DFT results

Cu3Au-type TaIr3, at 4 GPa by HISS => calculated E_g 0.00 eV
Hg2ZnSSe2 (Imm2), same cell size and shape as Cd2ZnSSe2 by HISS+SOC => calculated E_g 0.95 eV
CoAuInSb (P2/m) by r2SCAN => calculated E_g 0.00 eV
BaCdS2 (Pnma) by HSE06 => calculated E_g 2.65 eV
Sc4CoPd3Sb4 (P-43m) by r2SCAN => calculated E_g 0.00 eV
Pb2ZnSn2S5 (R-3m), on the lattice of Pb2CdSn2S5 by HSE06 => calculated E_g 0.43 eV
FeCo2 (P2/m) by HSE06 => calculated E_g 0.00 eV
Na2AgAl13Te20 (P1) by r2SCAN => calculated E_g 1.51 eV
NiV2Te2O10 (P-1) by HSE06 => calculated E_g 3.00 eV
C4H6N4 (C2/c) by r²SCAN+rVV10 => calculated E_g 2.26 eV
LiCaAcSe3 (P21/m) by HSE06 => calculated E_g 2.26 eV
tetragonal SrMoO4 by rVV10 => calculated E_g 3.56 eV
Li6PdH8 (Fm-3m) by HSE06 => calculated E_g 0.00 eV
Sr4Zn2GaSi5 (P-6m2) by r2SCAN => calculated E_g 0.00 eV
CaSn2S3 (I4/mmm) by HSE06 => calculated E_g 0.54 eV
YInTeS (R3m) by HSE06 => calculated E_g 1.32 eV
BiAlO3 (P21) by G0W0 with spin-orbit coupling => calculated E_g 4.57 eV
Pb2HgSn3Se6 (C2/m) by HSE06 => calculated E_g 0.54 eV
C18H13BrN2O (P-1) by HSE06 => calculated E_g 3.61 eV
CaSn2(OH)6 (R-3) by r2SCAN => calculated E_g 2.81 eV
HgCd2SeS2 (Cmc21) by an optimally tuned hybrid with spin-orbit coupling => calculated E_g 1.71 eV
H-type La2Si2O7 by DD-r²SCANH with spin-orbit coupling => calculated E_g 8.31 eV
CdV2S6 (C2/m), same cell size and shape as MnV2S6 by r²SCAN+D3(BJ) => calculated E_g 0.00 eV
Hf2GaC (R-3m), [11-20] axis strained by +1.5%, remaining dimensions unchanged by HISS => calculated E_g 0.00 eV